Computed values

1. MgGa₂Te₄ in #82: r²SCAN+rVV10 theoretical Eg 1.75 eV
2. wurtzite aluminum nitride, silver interstitial, in the growth regime where the defect forms most readily: r²SCAN with HSE06 band edges defect formation energy E^f for a mid-gap Fermi level 8.98 eV
3. HgMn₄Te₄ in #139: r²SCAN+rVV10 compression modulus 18 GPa
4. rock-salt tin(II) selenide in #225, ε = -4.5% along [111], all other strain components zero: HSE06 hybrid DFT E_strain 13.88 meV/atom, σ (uniaxial, tension positive) -3.712 GPa
5. ScHfV2O6 in P1: r²SCAN+U bulk-to-shear modulus ratio 2.29, longitudinal acoustic velocity 6.96 km/s, sound velocity vT (shear mode) 3.66 km/s, Debye velocity 4.09 km/s, Debye characteristic temperature 543 K, κL,min 1.6 W m-1 K-1
6. Eu₃(BO₃)₂F₃ in #15: r²SCAN shifted to the HSE06 gap long-wavelength index of refraction 1.93, optical permittivity ε_opt 3.73, index of refraction at 589 nm 2.08, long-wavelength birefringence 0.221, birefringence at 589 nm 0.349, Abbe number 5.0
7. zinc-blende SiGe in F-43m, B on Si's site next to a vacancy of Si, an ordered alloy: r2SCAN meta-GGA (remark: B_Si–v_Si(-3) can rearrange into a lower defect; B_Si–v_Si can rearrange into a lower defect; B_Si(-1) can rearrange into a lower defect) E_bind for (B_Si-V_Si) (q = -3) from B_Si (q = -1) + V_Si (q = -2) (isolated defects minus complex) -0.41 eV
8. Sc₂PdZn₁₆ in #160: r2SCAN meta-GGA reflectivity at 450 nm 57 %, reflectivity at 550 nm 54 %, reflectivity at 633 nm 54 %, reflectivity at 650 nm 55 %